Computed values

DFT (LDA) run on K2Cu2Cl3Br3 (Cm) finished: unit cell volume (20 atoms) = 451.4 Å³, volume per atom = 22.57 Å³
DFT (r2SCAN) run on Ti2CoVSi2 (R3m, #160) finished: unit-cell volume (hexagonal axes) = 257.4 Å³, number of atoms in the cell = 18, volume per atom = 14.30 Å³
BEEF-vdW run on Zr3Ta3Ir2 (R32, #155) finished: volume of the unit cell (hexagonal axes) = 445.0 Å³, number of formula units Z = 3
r2SCAN+rVV10 run on Sc4In2N (I4/mmm, #139) finished: cell volume = 286.0 Å³, number of atoms in the cell = 14, volume per atom = 20.43 Å³
MACE-MPA-0 (machine-learned potential) run on Zn2GeSiN4 (P21, #4) finished: conventional cell volume (16 atoms) = 179.7 Å³
DFT (r2SCAN) run on TbCoSi2 (Cmcm) finished: conventional cell volume (Z = 4) = 258.2 Å³
DFT (PBEsol) run on Mo2ZrCN2 (I4/mmm, #139) finished: conventional cell volume (12 atoms) = 128.8 Å³
r2SCAN+D4 run on As4S7 (P-1, #2) finished: unit-cell volume (Z = 2) = 605.9 Å³
PBE+D3(BJ) run on TlGaSSe (P3m1, #156) finished: unit-cell volume = 204.6 Å³, number of atoms in the cell = 8
DFT (LDA) run on bcc Fe (Im-3m, #229) finished: volume of the conventional unit cell (2 atoms) = 20.81 Å³
PET-OMat-S (machine-learned potential) run on HfGa (P-6m2) finished: unit cell volume = 38.93 Å³, number of formula units Z = 1, volume per atom = 19.47 Å³
DFT (r2SCAN) run on SrZnO2 (R-3m) finished: cell volume V (hexagonal axes) = 226.7 Å³, number of atoms in the cell = 12
r2SCAN+rVV10 run on Lu3MgAs3Te (P-3m1, #164) finished: conventional cell volume = 395.8 Å³, number of formula units Z = 2
hybrid DFT (HSE06) run on CuPt-ordered Ga2AsP finished: unit-cell volume (hexagonal axes) = 259.4 Å³, number of formula units Z = 3
DFT (r2SCAN) run on Mg2Hf2C (P-3m1) finished: unit cell volume = 95.55 Å³, number of atoms in the cell = 5
DFT (PBEsol) run on InGaAsSb (Pmm2) finished: volume of the unit cell (4 atoms) = 113.4 Å³, volume per atom = 28.36 Å³
DFT (r2SCAN) run on Th2IrGe2 (C2/m) finished: unit-cell volume (20 atoms) = 469.6 Å³
PET-OMat-S (machine-learned potential) run on RhIn2 (Fm-3m, #225) finished: volume of the conventional unit cell (Z = 4) = 261.8 Å³
SevenNet-0 (machine-learned potential) run on Sr2ZrPbO6 (P4mm) finished: volume of the unit cell (10 atoms) = 154.4 Å³
r2SCAN+rVV10 run on MgPd5P4 (Pmm2) finished: unit cell volume = 156.0 Å³, number of formula units Z = 1
DFT (LDA) run on Pb4CdS4Se (R3m, #160) finished: unit cell volume (hexagonal axes) = 729.4 Å³, number of formula units Z = 3
r2SCAN+SOC run on TiIrRhIn (I-4m2, #119) finished: cell volume V (Z = 2) = 124.7 Å³, volume per atom = 15.58 Å³
r2SCAN+U run on FeAlTiO5 (Cmc21, #36) finished: unit cell volume (Z = 4) = 345.9 Å³
r2SCAN+D3 run on cubic Laves phase ZrCr2 finished: cell volume (24 atoms) = 386.2 Å³